{"formula": "baddeleyite-type HfO2", "case": "Lu_Hf–In_Hf pair", "xc": "HSE06", "remark": "shallow levels aren't counted", "minimum stable charge [e]": -2}
{"formula": "alpha-quartz SiO2", "sg": "P3221", "case": "S on O's site next to Zr on Si's site", "xc": "HSE06", "remark": "some electrons of S_O–Zr_Si(-2) may be the host's own; shallow levels aren't counted", "minimum stable charge [e]": -2}